Calculated properties

Compound, System, Functional, Mean density of states in a window of roughly ±0.4 eV centred on E_F [states/eV per atom]
auricupride (AuCu3), "point defect Ge_Au, 1/8 substitution", MS-B86bl, 0.299